Simulation summary

In5GaAlAsSb6 [Cm, No. 8]; r2SCAN; conventional cell volume 904.2 Å³; number of formula units Z 2
Ta3VO10 [Pm, No. 6]; PBEsol; conventional cell volume (Z = 1) 164.3 Å³
V3W2Al [P4/mmm, No. 123]; r2SCAN+D3(BJ); conventional cell volume 85.10 Å³; number of atoms in the cell 6; volume per atom 14.18 Å³
Be2AlO2N [P63mc]; r2SCAN; conventional cell volume (12 atoms) 99.96 Å³; volume per atom 8.330 Å³
TaMoSi [P-62m, No. 189]; HISS; conventional cell volume 134.7 Å³; number of atoms in the cell 9
BaLa2ZnO5 [I4/mcm, No. 140]; r2SCAN; conventional cell volume (Z = 4) 552.6 Å³
Mg2RuIrP2 [Ibam]; r2SCAN; conventional cell volume (Z = 4) 376.6 Å³
RbGeBr3 [R3c, No. 161]; r2SCAN+rVV10; conventional cell volume (hexagonal axes) 1006 Å³; number of formula units Z 6; volume per atom 33.54 Å³
ordered SnZnSTe0.5Se0.5 [Pm, No. 6]; LDA; conventional cell volume 195.7 Å³; number of atoms in the cell 8
cubic Laves phase CaPd2; r2SCAN; conventional cell volume 452.8 Å³; number of formula units Z 8
Li4CdGe2TeSe6 [C2, No. 5]; r2SCAN; conventional cell volume (Z = 2) 702.5 Å³
K4W4O13 [Cmcm]; r2SCAN; conventional cell volume (Z = 4) 1108 Å³
La2ZrN2S2 [P-6m2, No. 187]; LDA; conventional cell volume 136.4 Å³; number of atoms in the cell 7
TiSiO4 [F-43m, No. 216]; SevenNet-l3i5 (machine-learned potential); conventional cell volume (24 atoms) 503.8 Å³
Ni2SnS2 [Pbcn]; r2SCAN; conventional cell volume (Z = 4) 314.0 Å³
WNbGe2 [P-6m2, No. 187]; r2SCAN; conventional cell volume 65.82 Å³; number of formula units Z 1; volume per atom 16.45 Å³